With r2SCAN meta-GGA, we obtain for Cd$_2$SrWO$_6$ [C2/m] a conventional cell volume of 276.7 Å³ and a number of atoms in the cell of 20.
Calculations on CaY$_2$AlO [P4/mmm] with DFT-LDA yield a unit cell volume (5 atoms) of 100.9 Å³.
With DFT (PBE), we obtain for NaB2F7 [C2/c] a conventional cell volume of 625.6 Å³, a number of atoms in the cell of 40 and a volume per atom of 15.64 Å³.
Calculations on MgHg$_2$ZnTe$_4$ [R3m] with DFT (PBEsol) yield a unit-cell volume (hexagonal axes, 24 atoms) of 781.1 Å³ and a volume per atom of 32.54 Å³.
Calculations on Cd$_3$BeS$_4$ [I$\bar{4}$2m] with r2SCAN meta-GGA yield a volume of the conventional unit cell (Z = 2) of 352.5 Å³.
Calculations on Li2PbNpSe4 [P2/m, no. 10] with r2SCAN meta-GGA yield a conventional cell volume of 198.2 Å³ and a number of formula units Z of 1.
With r2SCAN+rVV10, we obtain for HgGe$_2$Bi$_2$ [I4$_1$/amd] a cell volume (20 atoms) of 643.2 Å³.
With TPSSh, we obtain for Ba$_2$AgP [R$\bar{3}$m] a volume of the conventional unit cell (hexagonal axes, Z = 3) of 469.5 Å³.
With HSE06 hybrid DFT, we obtain for Cu2HgSiSe4 [Pmn21] a volume of the unit cell of 365.3 Å³, a number of formula units Z of 2 and a volume per atom of 22.83 Å³.
With r2SCAN+D3(BJ), we obtain for InGa$_2$S$_2$Se [Cm] a cell volume of 594.9 Å³ and a number of atoms in the cell of 24.
With HSEsol, we obtain for TiMoVCrC$_2$ [P4mm] a unit-cell volume of 64.29 Å³ and a number of formula units Z of 1.
Calculations on Ta2FeIrGeSb [Pmn21] with r2SCAN+rVV10 yield a unit-cell volume (Z = 2) of 209.3 Å³.